WMo3O8 (space group C2/m) was studied in r²SCAN+U, where its unit cell volume equals 283.4 Å³, its number of formula units Z equals 2 and its volume per atom equals 11.81 Å³.
Within HSEsol, cubic Li2AuBr (space group Fm-3m, No. 225) is found to have a unit cell volume (16 atoms) of 304.8 Å³.
Within SevenNet-0 (machine-learned potential), Ni2In3Sb (space group Fmm2) is found to have a unit cell volume of 457.7 Å³ and a number of atoms in the cell of 24.
cubic Ac2ZnSn (space group Fm-3m, No. 225) was studied in DFT (PBEsol), where its unit cell volume (Z = 4) equals 492.8 Å³ and its volume per atom equals 30.80 Å³.
Within r²SCAN+rVV10, monoclinic BeP2O6 (space group C2/m, No. 12) is found to have a unit cell volume of 1102 Å³ and a number of atoms in the cell of 72.
triclinic C4H6N4O3S2 (space group P-1, No. 2) was studied in MACE-MPA-0+D3(BJ) (machine-learned potential) (remark: doubtful: it relaxed to a cell whose proportions differ from the given one's by over 8%), where its unit cell volume equals 436.6 Å³ and its number of formula units Z equals 2.
triclinic SnGeSi2O8 (space group P1, No. 1) was studied in r2SCAN meta-GGA, where its unit cell volume equals 212.9 Å³, its number of atoms in the cell equals 12 and its volume per atom equals 17.75 Å³.
tetragonal CsZr2Sn2Te2 (space group I4/mmm, No. 139) was studied in r2SCAN meta-GGA, where its unit cell volume equals 412.4 Å³, its number of atoms in the cell equals 14 and its volume per atom equals 29.46 Å³.
Within DFT (PBE), tetragonal Nb2MnC2 (space group P4/mbm, No. 127) is found to have a unit cell volume (Z = 2) of 110.5 Å³.
Within r2SCAN meta-GGA, K2NiF4-type Sr2MnO4 is found to have a unit cell volume of 179.5 Å³, a number of atoms in the cell of 14 and a volume per atom of 12.82 Å³.
orthorhombic Bi2OS2 (space group Cmc21, No. 36) was studied in r2SCAN meta-GGA, where its unit cell volume (Z = 4) equals 454.3 Å³.
tetragonal Y2Ir5P2 (space group P4/mmm, No. 123) was studied in r2SCAN meta-GGA, where its unit cell volume (9 atoms) equals 145.1 Å³.
trigonal LiTlS (space group P3m1, No. 156) was studied in DFT (PBEsol), where its unit cell volume equals 68.39 Å³, its number of atoms in the cell equals 3 and its volume per atom equals 22.80 Å³.
monoclinic Cu2Au4Zn3 (space group C2/m, No. 12) was studied in r2SCAN meta-GGA, where its unit cell volume equals 269.3 Å³, its number of formula units Z equals 2 and its volume per atom equals 14.96 Å³.
hexagonal Hf2Zr3Ir3H (space group P63/mcm, No. 193) was studied in r2SCAN meta-GGA, where its unit cell volume equals 309.1 Å³ and its number of formula units Z equals 2.
Within r2SCAN meta-GGA, tetragonal Y2ThSiON4 (space group I4/mcm, No. 140) is found to have a unit cell volume (36 atoms) of 446.4 Å³.
Within PBE+D3(BJ), rhombohedral Cd2AsI (space group R3m, No. 160) is found to have a unit cell volume (hexagonal axes, Z = 3) of 395.7 Å³.
Rb2La2SSe3 (space group P3m1) was studied in vdW-DF-cx, where its unit cell volume equals 259.3 Å³ and its number of atoms in the cell equals 8.
monoclinic AlGeP (space group Cm, No. 8) was studied in MACE-MPA-0 (machine-learned potential), where its unit cell volume equals 259.8 Å³ and its number of atoms in the cell equals 12.
InAl3P3As (space group P3m1) was studied in SevenNet-l3i5 (machine-learned potential), where its unit cell volume (8 atoms) equals 182.5 Å³.
tetragonal Si3CGe2 (space group I-4m2, No. 119) was studied in optPBE-vdW, where its unit cell volume equals 211.9 Å³ and its number of atoms in the cell equals 12.
La2CuS4 (space group P21/m) was studied in r2SCAN meta-GGA, where its unit cell volume (Z = 2) equals 308.6 Å³.
Within rev-vdW-DF2, Zr3B2 (space group P4/mbm) is found to have a unit cell volume (Z = 2) of 149.6 Å³ and a volume per atom of 14.96 Å³.
cubic CrAl4 (space group Im-3m, No. 229) was studied in HSE06 hybrid DFT, where its unit cell volume equals 178.5 Å³ and its number of atoms in the cell equals 10.
YHg2Ga2 (space group I4/mmm) was studied in DFT (PBEsol), where its unit cell volume (10 atoms) equals 213.8 Å³.
trigonal PtTiNb2S8 (space group P3m1, No. 156) was studied in HSE06+D3(BJ), where its unit cell volume (12 atoms) equals 215.4 Å³.
Within DFT (PBE), m-ZrO2 is found to have a unit cell volume of 144.4 Å³ and a number of atoms in the cell of 12.
Within PET-OMAD-S (machine-learned potential), WV3Si2Ge2 (space group Pm) (remark: doubtful: it relaxed to a cell whose proportions differ from the given one's by over 8%) is found to have a unit cell volume of 110.9 Å³ and a number of formula units Z of 1.
orthorhombic PtCoCu2Al4 (space group Pmm2, No. 25) was studied in DFT (PBE), where its unit cell volume equals 106.4 Å³ and its number of atoms in the cell equals 8.
Within rVV10, monoclinic Ca4GdO(BO3)3 (space group Cm, No. 8) is found to have a unit cell volume of 457.9 Å³ and a number of atoms in the cell of 36.
Within r2SCAN meta-GGA, cubic BaTlO3 (space group Pm-3m, No. 221) is found to have a unit cell volume of 79.17 Å³, a number of atoms in the cell of 5 and a volume per atom of 15.83 Å³.
Within PET-OMAD-S (machine-learned potential), orthorhombic TaWC2 (space group Imma, No. 74) is found to have a unit cell volume (32 atoms) of 339.2 Å³.